Calculated properties

| Crystal | Space group | Case | Functional | Remark | Result |
|---|---|---|---|---|---|
| BaV2O6 | P-31m | holes | r²SCAN+SOC | - | largest ratio of power factor to scattering time at 300 K 9.9 ×10¹⁰ W/(m K² s); largest ratio of power factor to scattering time at 600 K 26 ×10¹⁰ W/(m K² s); largest ratio of power factor to scattering time at 900 K 38 ×10¹⁰ W/(m K² s) |
| MgSiP2 | Pna21 | holes | HSE06+SOC | - | largest ratio of power factor to scattering time at 300 K 11 ×10¹⁰ W/(m K² s); largest ratio of power factor to scattering time at 600 K 28 ×10¹⁰ W/(m K² s); largest ratio of power factor to scattering time at 900 K 40 ×10¹⁰ W/(m K² s) |
| AlAsO4 | #152 | hole carriers | r²SCAN+SOC | The holes are so heavy that they may hop rather than move in bands, which the calculation assumes | largest ratio of power factor to scattering time at 300 K 11 ×10¹⁰ W/(m K² s); largest ratio of power factor to scattering time at 600 K 13 ×10¹⁰ W/(m K² s); largest ratio of power factor to scattering time at 900 K 14 ×10¹⁰ W/(m K² s) |
| AgInS2 | #166 | conduction electrons | HSE06+SOC | - | largest ratio of power factor to scattering time at 300 K 7.9 ×10¹⁰ W/(m K² s); largest ratio of power factor to scattering time at 600 K 21 ×10¹⁰ W/(m K² s); largest ratio of power factor to scattering time at 900 K 38 ×10¹⁰ W/(m K² s) |
| Sr4SnO6 | #167 | conduction electrons | HSE06+SOC | - | largest ratio of power factor to scattering time at 300 K 2.5 ×10¹⁰ W/(m K² s); largest ratio of power factor to scattering time at 600 K 6.8 ×10¹⁰ W/(m K² s); largest ratio of power factor to scattering time at 900 K 12 ×10¹⁰ W/(m K² s) |
| Cd2B2O5 | #2 | conduction electrons | HSE06+SOC | - | largest ratio of power factor to scattering time at 300 K 2.8 ×10¹⁰ W/(m K² s); largest ratio of power factor to scattering time at 600 K 7.7 ×10¹⁰ W/(m K² s); largest ratio of power factor to scattering time at 900 K 14 ×10¹⁰ W/(m K² s) |
| Ba(OH)I | #62 | conduction electrons | HSE06+SOC | - | largest ratio of power factor to scattering time at 300 K 5.6 ×10¹⁰ W/(m K² s); largest ratio of power factor to scattering time at 600 K 16 ×10¹⁰ W/(m K² s); largest ratio of power factor to scattering time at 900 K 28 ×10¹⁰ W/(m K² s) |
| Bi7Ta3O18 | #12 | hole carriers | HSE06 | - | largest ratio of power factor to scattering time at 300 K 4.0 ×10¹⁰ W/(m K² s); largest ratio of power factor to scattering time at 600 K 6.0 ×10¹⁰ W/(m K² s); largest ratio of power factor to scattering time at 900 K 6.9 ×10¹⁰ W/(m K² s) |
| ZnGa2Te3S | #1 | hole carriers | HSE06+SOC | - | largest ratio of power factor to scattering time at 300 K 9.7 ×10¹⁰ W/(m K² s); largest ratio of power factor to scattering time at 600 K 30 ×10¹⁰ W/(m K² s); largest ratio of power factor to scattering time at 900 K 48 ×10¹⁰ W/(m K² s) |
| Sr3WN4 | Pmn21 | holes | r²SCAN+SOC | - | largest ratio of power factor to scattering time at 300 K 7.2 ×10¹⁰ W/(m K² s); largest ratio of power factor to scattering time at 600 K 18 ×10¹⁰ W/(m K² s); largest ratio of power factor to scattering time at 900 K 23 ×10¹⁰ W/(m K² s) |
| In4S3 | #58 | conduction electrons | r²SCAN+SOC | The undoped crystal's own electrons and holes change the coefficient by 10 μV/K or more up to 10¹⁸ per cm³ at 900 K, and the second set's often at heavier doping and lower temperature too. Those values hang on the gap, and on giving electrons and holes the same relaxation time. r2SCAN usually makes a gap too narrow. HSE06 gives these bands a gap of 1.03 eV | largest ratio of power factor to scattering time at 300 K 5.7 ×10¹⁰ W/(m K² s); largest ratio of power factor to scattering time at 600 K 18 ×10¹⁰ W/(m K² s); largest ratio of power factor to scattering time at 900 K 32 ×10¹⁰ W/(m K² s) |
| hexagonal InGaO3 | - | conduction electrons | r²SCAN+SOC | - | largest ratio of power factor to scattering time at 300 K 2.0 ×10¹⁰ W/(m K² s); largest ratio of power factor to scattering time at 600 K 5.3 ×10¹⁰ W/(m K² s); largest ratio of power factor to scattering time at 900 K 9.9 ×10¹⁰ W/(m K² s) |
| santite (KB5O6(OH)4·2H2O) | - | conduction electrons | HSE06+SOC | - | largest ratio of power factor to scattering time at 300 K 3.2 ×10¹⁰ W/(m K² s); largest ratio of power factor to scattering time at 600 K 9.1 ×10¹⁰ W/(m K² s); largest ratio of power factor to scattering time at 900 K 16 ×10¹⁰ W/(m K² s) |
| Ba3MoO6 | #12 | hole carriers | HSE06+SOC | - | (S²σ/τ)_max at T = 300 K subject to abs(S) ≥ 100 μV/K 5.6 ×10¹⁰ W/(m K² s) |
| GeSe2 | #72 | hole carriers | HSE06+SOC | - | (S²σ/τ)_max at T = 300 K subject to abs(S) ≥ 100 μV/K 14 ×10¹⁰ W/(m K² s) |
| Pt5InAs | #123 | hole carriers | HSE06+SOC | - | largest ratio of power factor to scattering time at 300 K 0.13 ×10¹⁰ W/(m K² s); largest ratio of power factor to scattering time at 600 K 0.49 ×10¹⁰ W/(m K² s); largest ratio of power factor to scattering time at 900 K 0.79 ×10¹⁰ W/(m K² s) |
| Sr2Bi2O2Se3 | #12 | hole carriers | HSE06+SOC | - | largest ratio of power factor to scattering time at 300 K 8.4 ×10¹⁰ W/(m K² s); largest ratio of power factor to scattering time at 600 K 27 ×10¹⁰ W/(m K² s); largest ratio of power factor to scattering time at 900 K 45 ×10¹⁰ W/(m K² s) |
| La2Ru3Ge5 | #72 | hole carriers | r²SCAN+SOC | The undoped crystal's own electrons and holes change the coefficient by 10 μV/K or more up to 10²¹ per cm³ at 300 K, up to 10²¹ at 600 K and up to 10²¹ at 900 K, and the second set's often at heavier doping and lower temperature too. Those values hang on the overlap, and on giving electrons and holes the same relaxation time. HSE06 gives these bands no gap | largest ratio of power factor to scattering time at 300 K 5.1 ×10¹⁰ W/(m K² s); largest ratio of power factor to scattering time at 600 K 3.0 ×10¹⁰ W/(m K² s); largest ratio of power factor to scattering time at 900 K 0.96 ×10¹⁰ W/(m K² s) |
| Ba3Rh(CN)3 | P63/m | holes | r²SCAN+SOC | The undoped crystal's own electrons and holes change the coefficient by 10 μV/K or more up to 10¹⁹ per cm³ at 600 K and up to 10²⁰ at 900 K, and the second set's often at heavier doping and lower temperature too. Those values, of which some even have their sign reversed, hang on the gap, and on giving electrons and holes the same relaxation time. r2SCAN usually makes a gap too narrow. HSE06 gives these bands a gap of 0.97 eV | largest ratio of power factor to scattering time at 300 K 18 ×10¹⁰ W/(m K² s); largest ratio of power factor to scattering time at 600 K 27 ×10¹⁰ W/(m K² s); largest ratio of power factor to scattering time at 900 K 31 ×10¹⁰ W/(m K² s) |
| SrSi2O5 | #64 | conduction electrons | HSE06+SOC | - | largest ratio of power factor to scattering time at 300 K 2.8 ×10¹⁰ W/(m K² s); largest ratio of power factor to scattering time at 600 K 8.2 ×10¹⁰ W/(m K² s); largest ratio of power factor to scattering time at 900 K 14 ×10¹⁰ W/(m K² s) |
| Bi2Se2S | #71 | hole carriers | HSE06+SOC | - | (S²σ/τ)_max at T = 300 K subject to abs(S) ≥ 100 μV/K 21 ×10¹⁰ W/(m K² s) |
| CdSnSbAs | #9 | hole carriers | r²SCAN+SOC | The undoped crystal's own electrons and holes change the coefficient by 10 μV/K or more up to 10¹⁹ per cm³ at 300 K, up to 10¹⁹ at 600 K and up to 10²⁰ at 900 K, and the second set's often at heavier doping and lower temperature too. Those values, of which some even have their sign reversed, hang on the gap, and on giving electrons and holes the same relaxation time. r2SCAN usually makes a gap too narrow. HSE06 gives these bands a gap of 0.09 eV | (S²σ/τ)_max at T = 300 K subject to abs(S) ≥ 100 μV/K 4.3 ×10¹⁰ W/(m K² s); (S²σ/τ)_max at T = 600 K subject to abs(S) ≥ 100 μV/K 18 ×10¹⁰ W/(m K² s); (S²σ/τ)_max at T = 900 K subject to abs(S) ≥ 100 μV/K 38 ×10¹⁰ W/(m K² s) |
| In5As3Se3 | #25 | conduction electrons | r²SCAN+SOC | The undoped crystal's own electrons and holes change the coefficient by 10 μV/K or more up to 10¹⁸ per cm³ at 600 K and up to 10¹⁸ at 900 K, and the second set's often at heavier doping and lower temperature too. Those values hang on the gap, and on giving electrons and holes the same relaxation time. r2SCAN usually makes a gap too narrow. HSE06 gives these bands a gap of 0.85 eV | largest ratio of power factor to scattering time at 300 K 1.1 ×10¹⁰ W/(m K² s); largest ratio of power factor to scattering time at 600 K 2.9 ×10¹⁰ W/(m K² s); largest ratio of power factor to scattering time at 900 K 5.4 ×10¹⁰ W/(m K² s) |
| Si2ON2 | #36 | hole carriers | r²SCAN+SOC | - | largest ratio of power factor to scattering time at 300 K 8.6 ×10¹⁰ W/(m K² s); largest ratio of power factor to scattering time at 600 K 24 ×10¹⁰ W/(m K² s); largest ratio of power factor to scattering time at 900 K 36 ×10¹⁰ W/(m K² s) |